When MgZn₅O₆ (C222, #21) is calculated with PET-OMAD-S (machine-learned potential), the unit-cell volume (Z = 2) is 283.6 Å³.
We ran PBE on Ti₂SbTe₂ (R3̄m, #166) and found that its unit-cell volume (hexagonal axes, Z = 3) is 389.7 Å³ and its volume per atom is 25.98 Å³.
When La₄BiO₄(SO₄)(OH)S₂ (Pm, #6) is calculated with r²SCAN, the unit-cell volume (36 atoms) is 597.2 Å³.
We ran GFN1-xTB (tight binding) on PtNi₃Si₄ (Pm, #6) (remark: doubtful: it relaxed to a cell whose proportions differ from the given one's by over 8%) and found that its unit-cell volume is 116.3 Å³, its number of atoms in the cell is 8 and its volume per atom is 14.54 Å³.
We ran PBEsol on MnPt3 (P63/mmc) and found that its unit-cell volume (Z = 4) is 232.2 Å³.
When U₅Re₃C₈ (P4/mbm, #127) is calculated with r²SCAN, the unit-cell volume (32 atoms) is 427.2 Å³.
We ran PET-OMAD-S (machine-learned potential) on SnPN₃ (Amm2, #38) and found that its unit-cell volume is 137.7 Å³ and its number of formula units Z is 2.
We ran PBE on HgS (P3₁21, #152) and found that its unit-cell volume (6 atoms) is 132.9 Å³.